monoclinic SrZrSbPO₈ [Cm] / AM05 / calculated E_g (direct): 3.137 eV
tetragonal LaLuCu₂O₂Te₂ [P4mm] / mTASK / calculated E_g (direct): 2.133 eV